With HSE06, we obtain for GaAl₄P₃As₂ in Cm a unit cell volume of 428.8 Å³, a number of formula units Z of 2 and a volume per atom of 21.44 Å³.
Calculations on NaLi2CuTiSe4 in P-42m with PBE yield a unit-cell volume of 227.3 Å³ and a number of atoms in the cell of 9.
With r²SCAN, we obtain for LuTmF₆ in P-6 a conventional cell volume (Z = 1) of 100.9 Å³ and a volume per atom of 12.61 Å³.
With r2SCAN+D3(BJ)+SOC, we obtain for HfZrTi2N4 in Pmm2 a cell volume V of 84.49 Å³ and a number of formula units Z of 1.
With r²SCAN, we obtain for Al₇Cu₁₆Zr₆ in Fm-3m a volume of the unit cell (Z = 4) of 1672 Å³ and a volume per atom of 14.41 Å³.
With vdW-DF-cx, we obtain for NbTcO6 in P1 a unit-cell volume of 105.5 Å³ and a number of formula units Z of 1.
With r²SCAN, we obtain for LaTiOsO6 in C2/m a volume of the unit cell of 465.8 Å³ and a number of atoms in the cell of 36.
With LDA, we obtain for In2Sb2SeSTe4 in Cm a unit cell volume of 567.7 Å³, a number of formula units Z of 2 and a volume per atom of 28.38 Å³.